Calculated properties

formula & space group & system & functional & result \\
\hline
InAlO3 & R3m & at 6 GPa & DFT-LDA & volume 10.3 Å³/atom \\
hexagonal ScPtP & No. 189 & - & r2SCAN meta-GGA & states at the Fermi level per eV per atom of its element (Sc 3d) 0.21; states at the Fermi level per eV per atom of its element (Pt 5d) 0.074; states at the Fermi level per eV per atom of its element (P 3p) 0.067 \\